DFT results

Ba₂PtSb₃ (Fmmm, no. 69) by r2SCAN+rVV10 -> convex hull distance ΔE_hull 101 meV per atom, cohesive energy E_c 4.10 eV atom⁻¹, density of states at the Fermi level 0.45 per eV per atom, γ_bare 6.42 mJ/(mol K²), theoretical density 7.08 g/cm^3, formation enthalpy with spin-orbit coupling -0.926 eV atom⁻¹
Dy₂Co₃Si₅ (C2/c, no. 15) by r2SCAN -> convex hull distance ΔE_hull 0.0 meV per atom, density of states at the Fermi level 0.32 per eV per atom, γ_bare 7.5 mJ/(mol K²), theoretical density 7.33 g/cm^3, non-4f contribution to the total magnetic moment 0.00 μB per formula unit
ZrInAl₂ (P4/mmm, no. 123) by r2SCAN -> convex hull distance ΔE_hull 103 meV per atom, cohesive energy E_c 4.18 eV atom⁻¹, density of states at the Fermi level 0.51 per eV per atom, γ_bare 4.84 mJ/(mol K²), theoretical density 5.76 g/cm^3
Y₂CuGa₃ (Pmm2, no. 25) by r2SCAN -> convex hull distance ΔE_hull 10 meV per atom, cohesive energy E_c 4.11 eV atom⁻¹, density of states at the Fermi level 0.51 per eV per atom, γ_bare 7.26 mJ/(mol K²), theoretical density 6.30 g/cm^3
La₂Pd₄InAl (P-3m1, no. 164) by r2SCAN -> convex hull distance ΔE_hull 39 meV per atom, cohesive energy E_c 4.64 eV atom⁻¹, density of states at the Fermi level 0.48 per eV per atom, γ_bare 9.04 mJ/(mol K²), theoretical density 8.16 g/cm^3
La₂RhPd₃As₄ (P-4m2, no. 115) by r2SCAN -> convex hull distance ΔE_hull 60 meV per atom, cohesive energy E_c 4.70 eV atom⁻¹, density of states at the Fermi level 0.40 per eV per atom, γ_bare 9.5 mJ/(mol K²), theoretical density 8.54 g/cm^3
Ba₆ZnIn₃ (P2₁/m, no. 11) by r2SCAN -> convex hull distance ΔE_hull 47 meV per atom, cohesive energy E_c 2.47 eV atom⁻¹, density of states at the Fermi level 0.57 per eV per atom, γ_bare 13.3 mJ/(mol K²), theoretical density 5.10 g/cm^3
Ca₂InGa₇ (P-4m2, no. 115) by r2SCAN -> convex hull distance ΔE_hull 22 meV per atom, cohesive energy E_c 3.04 eV atom⁻¹, density of states at the Fermi level 0.20 per eV per atom, γ_bare 4.6 mJ/(mol K²), theoretical density 5.44 g/cm^3
HfTi2Zn3 (P4/mmm) by r2SCAN -> convex hull distance ΔE_hull 29 meV per atom, cohesive energy E_c 3.59 eV atom⁻¹, density of states at the Fermi level 0.24 per eV per atom, γ_bare 3.36 mJ/(mol K²), theoretical density 8.12 g/cm^3, formation enthalpy with spin-orbit coupling -0.229 eV atom⁻¹
Mg2CoPt9 (P4/mmm) by r2SCAN -> convex hull distance ΔE_hull 0.0 meV per atom, cohesive energy E_c 5.40 eV atom⁻¹, density of states at the Fermi level 0.76 per eV per atom, γ_bare 21.5 mJ/(mol K²), theoretical density 17.29 g/cm^3, formation enthalpy with spin-orbit coupling -0.437 eV atom⁻¹
SrAg2In2 (I4/mmm) by r2SCAN -> convex hull distance ΔE_hull 51 meV per atom, cohesive energy E_c 2.79 eV atom⁻¹, density of states at the Fermi level 0.46 per eV per atom, γ_bare 5.40 mJ/(mol K²), theoretical density 6.96 g/cm^3
LaRhGeF (P4/nmm, no. 129) by r2SCAN -> convex hull distance ΔE_hull 29 meV per atom, cohesive energy E_c 5.66 eV atom⁻¹, density of states at the Fermi level 0.53 per eV per atom, γ_bare 5.04 mJ/(mol K²), theoretical density 7.65 g/cm^3
Ni12As5 (I4/m) by r2SCAN -> convex hull distance ΔE_hull 0.0 meV per atom, cohesive energy E_c 4.35 eV atom⁻¹, density of states at the Fermi level 0.59 per eV per atom, γ_bare 23.8 mJ/(mol K²), theoretical density 8.83 g/cm^3
VPt₂Zn (P4/mmm, no. 123) by r2SCAN -> convex hull distance ΔE_hull 0.0 meV per atom, cohesive energy E_c 5.04 eV atom⁻¹, density of states at the Fermi level 0.36 per eV per atom, γ_bare 3.44 mJ/(mol K²), theoretical density 14.7 g/cm^3, formation enthalpy with spin-orbit coupling -0.642 eV atom⁻¹
CaPtZnAl₂ (I4mm, no. 107) by r2SCAN -> convex hull distance ΔE_hull 69 meV per atom, cohesive energy E_c 4.00 eV atom⁻¹, density of states at the Fermi level 0.47 per eV per atom, γ_bare 5.50 mJ/(mol K²), theoretical density 6.18 g/cm^3, formation enthalpy with spin-orbit coupling -0.703 eV atom⁻¹
TaNbGaC (P-6m2, no. 187) by r2SCAN -> convex hull distance ΔE_hull 9 meV per atom, cohesive energy E_c 6.80 eV atom⁻¹, density of states at the Fermi level 0.40 per eV per atom, γ_bare 3.76 mJ/(mol K²), theoretical density 10.32 g/cm^3, formation enthalpy with spin-orbit coupling -0.593 eV atom⁻¹
La₇Bi (Fm-3m, no. 225) by r2SCAN -> convex hull distance ΔE_hull 66 meV per atom, cohesive energy E_c 4.00 eV atom⁻¹, density of states at the Fermi level 0.98 per eV per atom, γ_bare 18.56 mJ/(mol K²), theoretical density 7.18 g/cm^3, formation enthalpy with spin-orbit coupling -0.265 eV atom⁻¹
MnIr₈ (I4/mmm, no. 139) by r2SCAN -> convex hull distance ΔE_hull 26 meV per atom, cohesive energy E_c 6.79 eV atom⁻¹, density of states at the Fermi level 0.71 per eV per atom, γ_bare 15.12 mJ/(mol K²), theoretical density 20.87 g/cm^3, formation enthalpy with spin-orbit coupling -0.108 eV atom⁻¹
Fe₂Pt₈Al (C2/m, no. 12) by r2SCAN -> convex hull distance ΔE_hull 69 meV per atom, cohesive energy E_c 5.70 eV atom⁻¹, density of states at the Fermi level 0.66 per eV per atom, γ_bare 17.1 mJ/(mol K²), theoretical density 17.45 g/cm^3, formation enthalpy with spin-orbit coupling -0.374 eV atom⁻¹
Zr₂RhZn (P4/mmm, no. 123) by r2SCAN -> convex hull distance ΔE_hull 75 meV per atom, cohesive energy E_c 5.09 eV atom⁻¹, density of states at the Fermi level 0.71 per eV per atom, γ_bare 6.72 mJ/(mol K²), theoretical density 8.08 g/cm^3
ZrNiIn (P-62m, no. 189) by r2SCAN -> convex hull distance ΔE_hull 12 meV per atom, cohesive energy E_c 4.73 eV atom⁻¹, density of states at the Fermi level 0.32 per eV per atom, γ_bare 2.28 mJ/(mol K²), theoretical density 8.30 g/cm^3
Ca₃Ni₂In₇ (Cmmm, no. 65) by r2SCAN -> convex hull distance ΔE_hull 77 meV per atom, cohesive energy E_c 3.10 eV atom⁻¹, density of states at the Fermi level 0.43 per eV per atom, γ_bare 12.2 mJ/(mol K²), theoretical density 5.98 g/cm^3
CaY₁₂Co₆ (Im-3, no. 204) by r2SCAN -> convex hull distance ΔE_hull 63 meV per atom, cohesive energy E_c 4.22 eV atom⁻¹, density of states at the Fermi level 0.66 per eV per atom, γ_bare 29.8 mJ/(mol K²), theoretical density 4.96 g/cm^3
SrPt₂Ga₂ (P4/nmm, no. 129) by r2SCAN -> convex hull distance ΔE_hull 0.0 meV per atom, cohesive energy E_c 4.70 eV atom⁻¹, density of states at the Fermi level 0.48 per eV per atom, γ_bare 5.65 mJ/(mol K²), theoretical density 10.36 g/cm^3, formation enthalpy with spin-orbit coupling -0.907 eV atom⁻¹
Sc4NiAg3 (P4/mmm) by r2SCAN -> convex hull distance ΔE_hull 11 meV per atom, cohesive energy E_c 3.98 eV atom⁻¹, density of states at the Fermi level 0.72 per eV per atom, γ_bare 13.52 mJ/(mol K²), theoretical density 6.21 g/cm^3
Ca4Pd3Si (Pmm2) by r2SCAN -> convex hull distance ΔE_hull 80 meV per atom, cohesive energy E_c 3.81 eV atom⁻¹, density of states at the Fermi level 0.45 per eV per atom, γ_bare 8.48 mJ/(mol K²), theoretical density 4.36 g/cm^3
V2Mn12P7 (P-6) by r2SCAN -> convex hull distance ΔE_hull 77 meV per atom, cohesive energy E_c 3.95 eV atom⁻¹, density of states at the Fermi level 0.33 per eV per atom, γ_bare 16.2 mJ/(mol K²), theoretical density 6.17 g/cm^3
Y5Rh4Cu (P4/mmm) by r2SCAN -> convex hull distance ΔE_hull 12 meV per atom, cohesive energy E_c 5.37 eV atom⁻¹, density of states at the Fermi level 0.49 per eV per atom, γ_bare 11.6 mJ/(mol K²), theoretical density 7.58 g/cm^3
Zr₃TiCo₃ (C2/m, no. 12) by r2SCAN -> convex hull distance ΔE_hull 119 meV per atom, cohesive energy E_c 5.31 eV atom⁻¹, density of states at the Fermi level 0.71 per eV per atom, γ_bare 11.69 mJ/(mol K²), theoretical density 7.20 g/cm^3
ScPtAs (F-43m) by r2SCAN -> convex hull distance ΔE_hull 16 meV per atom, cohesive energy E_c 5.45 eV atom⁻¹, density of states at the Fermi level 0.003 per eV per atom, γ_bare 0.024 mJ/(mol K²), theoretical density 9.08 g/cm^3, formation enthalpy with spin-orbit coupling -1.239 eV atom⁻¹
K₃Ag₂NiF₉ (P-3m1, no. 164) by r2SCAN+U -> convex hull distance ΔE_hull 15 meV per atom, density of states at the Fermi level 0.11 per eV per atom, γ_bare 3.9 mJ/(mol K²), theoretical density 4.16 g/cm^3
Ba2Pt2Zn (Fdd2) by r2SCAN -> convex hull distance ΔE_hull 46 meV per atom, cohesive energy E_c 4.14 eV atom⁻¹, density of states at the Fermi level 0.42 per eV per atom, γ_bare 4.95 mJ/(mol K²), theoretical density 9.33 g/cm^3, formation enthalpy with spin-orbit coupling -0.717 eV atom⁻¹